Computed values

Calculations on the Nb-Ru-Ir compound NbRu₂Ir (P4/mmm) with DFT (PBEsol) yield a volume of 14.4 Å³ per atom.
With HSE06 hybrid DFT, we obtain for Cs₂HgF₄ (cesium mercury fluoride) (I4/mmm) a volume of 22.9 Å³ per atom.